DFT results

* AuGeAs (C2, No. 5): r2SCAN+D3(BJ)-ATM volume of the conventional unit cell 256.8 Å³, number of atoms in the cell 12
* U2WC3 (P6_3/mmc, No. 194): r²SCAN volume of the unit cell (12 atoms) 156.1 Å³
* Mg3Sb2P4 (P-43m): r²SCAN conventional cell volume (9 atoms) 229.9 Å³
* C16H12N6Pd (P2_1/c, No. 14): r2SCAN+rVV10 unit cell volume 691.6 Å³, number of atoms in the cell 70
* Tl2Te3 (Cc, No. 9): B3LYP (remark: it relaxed far from the starting structure) unit-cell volume (20 atoms) 900.0 Å³
* YTaO4 (P-4m2, No. 115): r²SCAN volume of the conventional unit cell (6 atoms) 68.57 Å³
* CdBeSeTe (P3m1, No. 156): MACE-MPA-0+D3(BJ) (machine-learned potential) conventional cell volume 99.43 Å³, number of formula units Z 1
* ErYCl3 (C2/m, No. 12): r2SCAN+rVV10 volume of the conventional unit cell (Z = 4) 500.4 Å³